{"formula": "nadorite (PbSbO2Cl)", "case": "T = 300 K", "xc": "r2SCAN meta-GGA", "κph [W/m·K]": 1.8, "monoisotopic lattice thermal conductivity [W/m·K]": 1.8, "lattice contribution to the thermal conductivity with 100 nm grains [W/m·K]": 1.6, "lattice contribution to the thermal diffusivity [mm²/s]": 0.94, "constant-volume heat capacity [MJ/(m³ K)]": 1.92, "anharmonic phonon linewidth as a percentage of phonon frequency (weighted by heat capacity)": 4.6}
{"formula": "tetragonal CaLa2Se4", "sg": "I-42d, no. 122", "case": "T = 600 K", "xc": "r2SCAN+rVV10", "κph [W/m·K]": 0.86, "monoisotopic lattice thermal conductivity [W/m·K]": 0.87, "lattice contribution to the thermal conductivity with 100 nm grains [W/m·K]": 0.80, "lattice contribution to the thermal diffusivity [mm²/s]": 0.55, "constant-volume heat capacity [MJ/(m³ K)]": 1.57, "anharmonic phonon linewidth as a percentage of phonon frequency (weighted by heat capacity)": 4.1}
{"formula": "orthorhombic distrontium silicate", "sg": "Fddd, no. 70", "case": "T = 300 K", "xc": "r2SCAN meta-GGA", "phononic part of the thermal conductivity for heat flow along the crystallographic a axis [W/m·K]": 4.0, "lattice contribution to the b-axis thermal conductivity [W/m·K]": 5.5, "phonon thermal conductivity parallel to c [W/m·K]": 4.1}
{"formula": "orthorhombic PbHfS3", "sg": "Pnma, no. 62", "case": "T = 300 K", "xc": "r2SCAN+rVV10", "phononic part of the thermal conductivity for heat flow along the crystallographic a axis [W/m·K]": 0.78, "lattice contribution to the b-axis thermal conductivity [W/m·K]": 3.1, "phonon thermal conductivity parallel to c [W/m·K]": 0.68}
{"formula": "Ba4Nb2WO12", "sg": "R3m", "case": "at 600 K", "xc": "r2SCAN meta-GGA", "phononic part of the thermal conductivity for heat flow along the crystallographic a axis [W/m·K]": 1.7, "lattice contribution to the b-axis thermal conductivity [W/m·K]": 1.7, "phonon thermal conductivity parallel to c [W/m·K]": 1.1}
{"formula": "orthorhombic In2VO5", "sg": "Pna2_1, no. 33", "case": "T = 600 K", "xc": "r2SCAN+U", "κph [W/m·K]": 2.9, "monoisotopic lattice thermal conductivity [W/m·K]": 2.9, "lattice contribution to the thermal conductivity with 100 nm grains [W/m·K]": 2.4, "lattice contribution to the thermal diffusivity [mm²/s]": 0.86, "constant-volume heat capacity [MJ/(m³ K)]": 3.30, "anharmonic phonon linewidth as a percentage of phonon frequency (weighted by heat capacity)": 6.5}
{"formula": "orthorhombic Ca3GeSe4", "sg": "Pmm2, no. 25", "case": "T = 300 K", "xc": "r2SCAN+rVV10", "κph [W/m·K]": 2.6, "monoisotopic lattice thermal conductivity [W/m·K]": 2.7, "lattice contribution to the thermal conductivity with 100 nm grains [W/m·K]": 2.2, "lattice contribution to the thermal diffusivity [mm²/s]": 1.7, "constant-volume heat capacity [MJ/(m³ K)]": 1.57, "anharmonic phonon linewidth as a percentage of phonon frequency (weighted by heat capacity)": 6.9}
{"formula": "orthorhombic lanthanum orthotellurate", "sg": "P2_12_12_1, no. 19", "case": "T = 600 K", "xc": "r2SCAN meta-GGA", "phononic part of the thermal conductivity for heat flow along the crystallographic a axis [W/m·K]": 1.8, "lattice contribution to the b-axis thermal conductivity [W/m·K]": 1.7, "phonon thermal conductivity parallel to c [W/m·K]": 1.6}
{"formula": "monoclinic TlTbP2Se6", "sg": "P2_1, no. 4", "case": "T = 300 K", "xc": "r2SCAN+rVV10", "phononic part of the thermal conductivity for heat flow along the crystallographic a axis [W/m·K]": 0.78, "lattice contribution to the b-axis thermal conductivity [W/m·K]": 0.83, "phonon thermal conductivity parallel to c [W/m·K]": 0.48}
{"formula": "InAlO3", "sg": "R-3", "case": "at 600 K", "xc": "r2SCAN meta-GGA", "phononic part of the thermal conductivity for heat flow along the crystallographic a axis [W/m·K]": 5.9, "lattice contribution to the b-axis thermal conductivity [W/m·K]": 5.9, "phonon thermal conductivity parallel to c [W/m·K]": 6.3}
{"formula": "Cu2Ga2Te3Se", "sg": "C2", "case": "at 600 K", "xc": "r2SCAN+rVV10", "κph [W/m·K]": 4.4, "monoisotopic lattice thermal conductivity [W/m·K]": 4.4, "lattice contribution to the thermal conductivity with 100 nm grains [W/m·K]": 2.5, "lattice contribution to the thermal diffusivity [mm²/s]": 2.7, "constant-volume heat capacity [MJ/(m³ K)]": 1.61, "anharmonic phonon linewidth as a percentage of phonon frequency (weighted by heat capacity)": 3.7}
{"formula": "rhombohedral ScIn(BO3)2", "sg": "R-3, no. 148", "case": "T = 600 K", "xc": "r2SCAN meta-GGA", "phononic part of the thermal conductivity for heat flow along the crystallographic a axis [W/m·K]": 7.0, "lattice contribution to the b-axis thermal conductivity [W/m·K]": 7.0, "phonon thermal conductivity parallel to c [W/m·K]": 5.8}
{"formula": "triclinic Au3ScO6", "sg": "P-1, no. 2", "case": "T = 300 K", "xc": "r2SCAN meta-GGA", "phononic part of the thermal conductivity for heat flow along the crystallographic a axis [W/m·K]": 8.1, "lattice contribution to the b-axis thermal conductivity [W/m·K]": 12, "phonon thermal conductivity parallel to c [W/m·K]": 10}
{"formula": "AgB3O5", "sg": "Pna21", "case": "at 600 K", "xc": "r2SCAN meta-GGA", "κph [W/m·K]": 1.9, "monoisotopic lattice thermal conductivity [W/m·K]": 2.0, "lattice contribution to the thermal conductivity with 100 nm grains [W/m·K]": 1.9, "lattice contribution to the thermal diffusivity [mm²/s]": 0.54, "constant-volume heat capacity [MJ/(m³ K)]": 3.58, "anharmonic phonon linewidth as a percentage of phonon frequency (weighted by heat capacity)": 3.7}
{"formula": "monoclinic CuAuSe2S2", "sg": "P2_1/m, no. 11", "case": "T = 600 K", "xc": "r2SCAN meta-GGA", "κph [W/m·K]": 2.4, "monoisotopic lattice thermal conductivity [W/m·K]": 2.4, "lattice contribution to the thermal conductivity with 100 nm grains [W/m·K]": 1.6, "lattice contribution to the thermal diffusivity [mm²/s]": 1.2, "constant-volume heat capacity [MJ/(m³ K)]": 1.91, "anharmonic phonon linewidth as a percentage of phonon frequency (weighted by heat capacity)": 4.3}
{"formula": "monoclinic In2AlAsSe3", "sg": "Cm, no. 8", "case": "T = 600 K", "xc": "r2SCAN+rVV10", "κph [W/m·K]": 2.1, "monoisotopic lattice thermal conductivity [W/m·K]": 2.1, "lattice contribution to the thermal conductivity with 100 nm grains [W/m·K]": 1.6, "lattice contribution to the thermal diffusivity [mm²/s]": 1.4, "constant-volume heat capacity [MJ/(m³ K)]": 1.50, "anharmonic phonon linewidth as a percentage of phonon frequency (weighted by heat capacity)": 2.7}